Computed values

Q: What does r2SCAN meta-GGA give for SnIn₆Mg₂ (#2)?
A: The unscreened Drude plasma energy is 6.45 eV, the lowest principal unscreened plasma frequency is 5.89 eV, the lowest bulk plasmon energy is 11.47 eV, the localized surface plasmon resonance quality factor −ε1/ε2 at 633 nm is 1.6, the solar absorptivity of the opaque material is 16 % and the visible transmittance T_vis at a film thickness of 10 nm is 14 %.

Task: estimate the DFT-LDA result for Sc2GaSn3 (I41/amd).
Answer: near-Fermi-level density of states (DOS, window half-width ≈ 0.4 eV) 0.502 states/eV per atom

Q: What does r²SCAN+rVV10 give for GaSeI (#29)?
A: The Vzz(Ga) is -3.45 ×10²¹ V/m², the (Vxx − Vyy)/Vzz at the Ga site is 0.13, the absolute value of the nuclear quadrupole coupling constant of gallium is 14.2 MHz, the highest nuclear quadrupole resonance frequency of gallium is 7.14 MHz, the Vzz(Se) is -17.8 ×10²¹ V/m² and the (Vxx − Vyy)/Vzz at the Se site is 0.17.

Q: What does r2SCAN meta-GGA give for KLi2SrH5 (P4/mmm)?
A: The E_hull is 38 meV per atom, the cohesive energy (E_coh) is 2.41 eV atom⁻¹ and the theoretical density is 1.94 g/cm³.

Task: estimate the anisotropic Eliashberg theory in r²SCAN result for CuLi (#166) (spin-orbit: if heavy).
Answer: anisotropic Migdal–Eliashberg critical temperature Tc (r²SCAN, SOC-corrected where applicable) 0.4 K

Q: What does HSE06 hybrid DFT give for Ti₄La₃O₁₂ (#62)?
A: The max. abs. magnetic moment per Ti atom (within atomic spheres) is 0.27 μB.

Q: What does HSE06 hybrid DFT give for Cd5HgZn2Se8 (P3m1)?
A: The calculated energy gap is 1.1 eV.

Q: What does r²SCAN with HSE06 band edges give for a substitutional silicon impurity at the titanium site (SiTi) in titanium(IV) oxide-II (#60) (in the growth that favours it most)?
A: The formation energy in the +2 charge state with the Fermi level at the valence band maximum is -0.13 eV, the formation energy in the +1 charge state with the Fermi level at the valence band maximum is 0.28 eV and the formation energy in the 0 charge state with the Fermi level at the valence band maximum is 1.04 eV.

Task: estimate the r2SCAN meta-GGA result for hafnium disulfate (Hf(SO₄)₂) (#62).
Answer: elastic modulus c11 145 GPa, elastic modulus c12 59.0 GPa, elastic modulus c13 58.8 GPa, elastic modulus c22 166 GPa, elastic modulus c23 54.2 GPa and elastic modulus c33 135 GPa

Q: What does HSE06 hybrid DFT give for Na3Ce2AcTe6 (C2/m)?
A: The calculated energy gap is 2.1 eV.

Task: estimate the r2SCAN meta-GGA result for Mg5Al7O16 (P2/m).
Answer: root-mean-square displacement of Mg along one axis at 298 K 0.067 angstrom, root-mean-square displacement of Al along one axis at 298 K 0.062 angstrom and root-mean-square displacement of O along one axis at 298 K 0.066 angstrom

Q: What does HSE06 with spin–orbit coupling give for electrons as charge carriers in La₂SrSe₄ (#122)?
A: The thermopower at 300 K for a doping level of 1e+18 cm⁻³ is -413 μV/K, the thermopower at 300 K for a doping level of 1e+19 cm⁻³ is -226 μV/K, the thermopower at 300 K for a doping level of 1e+20 cm⁻³ is -106 μV/K and the thermopower at 300 K for a doping level of 1e+21 cm⁻³ is -78 μV/K.